First-principles data

MoVTe4 in #8
functional: r2SCAN+rVV10
V/N: 24.9 Å3/atom

In2Ga2AlAs5 in I-4m2, -0.8% biaxial strain in the (001) plane
functional: r2SCANh+SOC
V/N: 24.6 Å3/atom

SnPbGe2 in Pmc21
functional: PBEsol
V/N: 30.0 Å3/atom

CuPd5Ti2 in #139
functional: PBEsol
V/N: 14.2 Å3/atom

Sn4Cu in #68, +2% uniaxial deformation along [010]
functional: PET-MAD-S 1.6 (machine-learned potential)
remark: doubtful
V/N: 25.2 Å3/atom

Ir5SrGe3 in #11
functional: r²SCAN
V/N: 16.5 Å3/atom

GaAl2P3 in Pmn21
functional: PBEsol
V/N: 20.4 Å3/atom

PdNbTa in #129
functional: MACE-MPA-0 (machine-learned potential)
V/N: 17.1 Å3/atom